DFT results

According to SevenNet-0 (machine-learned potential), Cs2VMnF6 [Fm-3m] (using the Rb2VMnF6 cell parameters) has a lowest zone-centre optic mode frequency (negative when imaginary) of 83.34 cm^-1. According to LDA, the (11-20) surface plane of Ti2V2CN3 [R-3m] (7.4 Å thick layer) has a density of states within about 0.2 eV of the Fermi energy of 0.588 states/eV per atom. At the r2SCAN level, SrLaPd2P2 [P-3m1] shows a mean imaginary part of the interband dielectric function from 800 to 2500 nm of 11. At the r2SCAN level, CrMn6P4 [P-6m2] shows a CIE 1976 lightness of 76, a CIELAB a* (+ red, − green) of 0.00, a CIE 1976 b* coordinate of 1 and a chroma (C*ab) of 1. According to r2SCAN+rVV10, Fr2Hg3Cl8 [Cm] has a formation energy relative to the convex hull of 56 meV per atom, a volumetric mass density of 5.39 g/cc and a ΔHf (incl. SOC) of -1.280 eV/atom. At the PBEsol level, Ni2CuAl3 [P-3m1] shows a cell volume per atom of 12.0 Å^3/atom. According to PET-OMAD-S (machine-learned potential), Al7P3As4 [R3m] has a bulk modulus K of 74 GPa. According to r2SCAN, langbeinite-type K2Ca2(SO4)3 [P213] has a ΔE(VB1–VB2) of 0.00 eV. According to r2SCAN+rVV10, Im-3m Li(110) on C2/c Ta6S(10-1), fit 4 has a W_sep of 1.89 J m-2, a shortest distance across the interface of 2.31 Å and a Φ(Li) − Φ(Ta6S) of -0.655 eV. At the r2SCAN+rVV10 level, C13H11CuN3O2S [P-1] shows a magnetization M of 0.03 Bohr magnetons per atom. According to r2SCAN+rVV10 shifted to the HSE06 gap, YInTe3 [Ama2] has a calculated blueshift of the absorption onset from the bandgap of 0.46 eV, a lowest photon energy with direct absorption coefficient α_dir ≥ 10 μm⁻¹ of 2.39 eV, a direct absorption coefficient at 589 nm of 4.1 per μm and a maximum theoretical PV efficiency for a 0.5-micrometer-thick absorber (direct absorption only) of 20.1 %. According to HSE06, Tl2NiNp3O12 [C2/m] has a calculated smallest direct band-gap energy Eg,dir of 2.59 eV. At the r2SCAN level, CaPt2AlGe [P4/nmm] shows a per-atom electron population of the occupied Ge(4p) states of 3.1 and a centroid of the occupied Ge 4p PDOS (EF = 0) of -4.04 eV. At the r2SCAN shifted to the HSE06 gap level, T-yttrium tantalate shows a static index of refraction (electronic only) of 2.02, a high-frequency dielectric constant of 4.08, a RI at 589 nm of 2.05, a static electronic birefringence of 0.060, a Δn at 589 nm of 0.064 and an Abbe number Vd of 46. At the r2SCAN+rVV10 with HSE06 band edges level, the point defect P_N in PbC12N4H10Br2 [P-1] (2i site at (0.49, 0.56, 0.47), in equilibrium with the host's decomposition products) shows an E_form (EF at midgap) of 1.38 eV. At the r2SCAN level, NaDyPd6O8 [Pm-3] (for T = 300 K) shows a lattice component of thermal conductivity (κl) of 12 W m⁻¹ K⁻¹, a lattice contribution to thermal conductivity in the isotopically pure limit of 12 W m⁻¹ K⁻¹, a κL at 100 nm grain size of 6.9 W m⁻¹ K⁻¹, a phononic thermal diffusivity of 4.2 mm²/s, a constant-volume heat capacity of 2.78 MJ/(m³ K) and a specific-heat-weighted anharmonic phonon linewidth in percent of frequency of 1.4. At the r2SCAN with HSE06 band edges level, the point defect Te_Se in CuAlTeSe [Cc] (in the growth limit that most favours this defect) shows an E_form (EF at midgap) of 0.06 eV. At the r2SCAN+rVV10 level, Bi2Te2S(0001) (R-3m) grown on CsS(101) (Immm) shows a W_sep of 0.21 J m-2 and a shortest distance across the interface of 3.82 Å. According to r2SCAN+rVV10, RbAuP [Cmce] has an effective mass of electrons of 0.56 mₑ. According to r2SCAN shifted to the HSE06 gap, Y2Zr2O7 (yttrium zirconate) [P21] has a lowest photon energy with direct absorption coefficient α_dir ≥ 1 μm⁻¹ of 5.95 eV, a calculated blueshift of the absorption onset from the bandgap of 0.15 eV, a lowest photon energy with direct absorption coefficient α_dir ≥ 10 μm⁻¹ of 6.29 eV, a direct absorption coefficient at 589 nm of 0.00 per μm and a maximum theoretical PV efficiency for a 0.5-micrometer-thick absorber (direct absorption only) of 0.0 %. At the r2SCAN level, LaMgCu2 [R-3m] shows an imaginary part of the interband dielectric function at 0.5 eV of 34, an imaginary part of the interband dielectric function at 0.75 eV of 35, an imaginary part of the interband dielectric function at 1 eV of 25, an imaginary part of the interband dielectric function at 1.25 eV of 24, an imaginary part of the interband dielectric function at 1.5 eV of 20 and an imaginary part of the interband dielectric function at 2 eV of 15. According to HSE06, NaLi3Hg2O4 [Pm] has a calculated smallest direct band-gap energy Eg,dir of 3.50 eV. According to rMS-RPBEl, Al3Te4 [C2/m] has a density of states within about 0.2 eV of the Fermi energy of 0.214 states/eV per atom. At the r2SCAN+rVV10 level, a-C0.5Si0.5 (ρ = 2.86 g/cm³) (remark: a learned potential made the glass; this method failed its lab check; its conductivities tend to be low) shows a vibrational thermal conductivity at 600 K in the Allen–Feldman model of 1.81 W m⁻¹ K⁻¹.